Simulation summary

r²SCAN+rVV10 run on GeSe2 (space group Fdd2) finished: magnetic moment = 0.00 μB/formula unit
r²SCAN run on Ta4C5 (space group I4/m) (remark: the magnetic order is undecided) finished: magnetic moment = 0.00 μB/formula unit
r²SCAN+rVV10 run on alpha′-P4Se3 (space group Pnma) finished: magnetic moment = 0.00 μB/formula unit
r²SCAN+rVV10 run on 211 MAX phase Ti2AlC finished: magnetic moment = 0.00 μB/formula unit
r²SCAN+rVV10 run on KTl2GaF6 (space group R-3) finished: magnetic moment = 0.00 μB/formula unit
r²SCAN run on TaFeSi (space group Cmcm) finished: magnetic moment = 0.00 μB/formula unit
r²SCAN run on Li3Au2In3 (space group R3m) finished: magnetic moment = 0.00 μB/formula unit
r²SCAN+rVV10 run on luzonite-type Ga3AlAs4 finished: magnetic moment = 0.00 μB/formula unit
PBEsol run on Gd2CuO4 (space group I4/mmm) (remark: other calculations of this phase find no net moment) finished: magnetic moment = 13.98 μB/formula unit
r²SCAN+U+rVV10 run on Ra2NiCl6 (space group Fm-3m) finished: magnetic moment = 0.00 μB/formula unit
r²SCAN run on Gd2Ni2AlC (space group Immm) finished: magnetic moment = 15.77 μB/formula unit
EV93 run on GdCuSTe (space group R-3m) (remark: another spin order may be lower) finished: magnetic moment = 7.00 μB/formula unit
r²SCAN run on RbIn2TiCl6 (space group R3) (remark: another spin order may be lower) finished: magnetic moment = 1.0 μB/formula unit
PBEsol run on Pr2AuSb4 (space group P-4m2) (remark: 4f moments left out) finished: magnetic moment = 0.00 μB/formula unit
mBEEF run on CaCoF6 (space group R-3m) (remark: another spin order may be lower) finished: magnetic moment = 5.00 μB/formula unit
r²SCAN run on Ca2Y3Zn2N5 (space group I4/mmm) finished: magnetic moment = 0.00 μB/formula unit